Simulation summary

At the DFT (r2SCAN) level, RuAsTe (No. 4) shows an electrons per atom (filled shells, Te 5s) of 1.7, a band centre from the valence band top (filled shells, Te 5s) of -11.82 eV, an electrons per atom (filled shells, Te 5p) of 3.9 and a band centre from the valence band top (filled shells, Te 5p) of -3.74 eV.
At the DFT (r2SCAN) level, orthorhombic Ag₂SO₄ shows an electrons per atom (filled shells, Ag 4d) of 9.9, a band centre from the valence band top (filled shells, Ag 4d) of -1.75 eV, an electrons per atom (filled shells, S 3p) of 1.2, a band centre from the valence band top (filled shells, S 3p) of -7.50 eV, an electrons per atom (filled shells, O 2p) of 4.9 and a band centre from the valence band top (filled shells, O 2p) of -4.38 eV.
According to r2SCAN+rVV10, In₃Se (No. 65) has an electrons per atom (filled shells, In 5s) of 1.3, a band centre from the Fermi level (filled shells, In 5s) of -4.92 eV, an electrons per atom (filled shells, In 5p) of 1.6, an electrons per atom (filled shells, Se 4p) of 4.4 and a band centre from the Fermi level (filled shells, Se 4p) of -3.51 eV.
According to r2SCAN+rVV10, Cs₄GeBr₆ (No. 167) has an electrons per atom (filled shells, Cs 5p) of 6.0, a band centre from the valence band top (filled shells, Cs 5p) of -7.25 eV, an electrons per atom (filled shells, Ge 4s) of 1.9, a band centre from the valence band top (filled shells, Ge 4s) of -5.90 eV, an electrons per atom (filled shells, Ge 4p) of 1.6 and an electrons per atom (filled shells, Br 4p) of 5.6.
At the DFT (r2SCAN) level, Ba₂Au₃Al₄Si (No. 115) shows an electrons per atom (filled shells, Si 3p) of 3.1 and a band centre from the Fermi level (filled shells, Si 3p) of -3.14 eV.
According to DFT (r2SCAN), BaCuTeF (No. 129) has an electrons per atom (filled shells, Ba 5p) of 6.0, a band centre from the valence band top (filled shells, Ba 5p) of -13.49 eV, an electrons per atom (filled shells, Cu 3d) of 9.9, a band centre from the valence band top (filled shells, Cu 3d) of -2.22 eV, an electrons per atom (filled shells, Te 5s) of 1.8 and a band centre from the valence band top (filled shells, Te 5s) of -11.46 eV.
According to DFT (r2SCAN), Ta₆AlSn (No. 200) has an electrons per atom (filled shells, Ta 5d) of 4.1, a band centre from the Fermi level (filled shells, Ta 5d) of -1.93 eV, an electrons per atom (filled shells, Al 3p) of 2.4, a band centre from the Fermi level (filled shells, Al 3p) of -2.74 eV, an electrons per atom (filled shells, Sn 5s) of 1.2 and a band centre from the Fermi level (filled shells, Sn 5s) of -8.75 eV.
At the DFT (r2SCAN) level, PdSc₆S₄ (No. 63) shows an electrons per atom (filled shells, Pd 4d) of 9.2, a band centre from the Fermi level (filled shells, Pd 4d) of -3.50 eV, an electrons per atom (filled shells, Sc 3d) of 1.9, a band centre from the Fermi level (filled shells, Sc 3d) of -2.80 eV, an electrons per atom (filled shells, S 3p) of 4.8 and a band centre from the Fermi level (filled shells, S 3p) of -5.55 eV.
According to DFT (r2SCAN), Cs3HSe2O8 (C2/m) has an electrons per atom (filled shells, Cs 5p) of 6.0, a band centre from the valence band top (filled shells, Cs 5p) of -5.55 eV, an electrons per atom (filled shells, H 1s) of 0.4, a band centre from the valence band top (filled shells, H 1s) of -6.88 eV, an electrons per atom (filled shells, Se 4p) of 1.4 and a band centre from the valence band top (filled shells, Se 4p) of -4.74 eV.
At the r2SCAN+U+rVV10 level, Ti2I3Br3 (Pm) shows an electrons per atom (filled shells, Ti 3d) of 2.5, a band centre from the valence band top (filled shells, Ti 3d) of -2.11 eV, an electrons per atom (filled shells, I 5p) of 5.3, a band centre from the valence band top (filled shells, I 5p) of -1.97 eV, an electrons per atom (filled shells, Br 4p) of 5.4 and a band centre from the valence band top (filled shells, Br 4p) of -2.91 eV.
According to DFT (r2SCAN), EuFeOSe (P4/nmm) has an electrons per atom (filled shells, Eu 5d) of 1.2, a band centre from the Fermi level (filled shells, Eu 5d) of -3.71 eV, an electrons per atom (filled shells, Eu 4f) of 6.4, a band centre from the Fermi level (filled shells, Eu 4f) of -0.87 eV, an electrons per atom (filled shells, Fe 3d) of 6.6 and a band centre from the Fermi level (filled shells, Fe 3d) of -2.91 eV.
At the DFT (r2SCAN) level, Ti₃CrIr₂ (No. 123) shows an electrons per atom (filled shells, Ti 3d) of 2.8, a band centre from the Fermi level (filled shells, Ti 3d) of -2.61 eV, an electrons per atom (filled shells, Cr 3d) of 5.3, a band centre from the Fermi level (filled shells, Cr 3d) of -1.53 eV, an electrons per atom (filled shells, Ir 5d) of 8.0 and a band centre from the Fermi level (filled shells, Ir 5d) of -4.03 eV.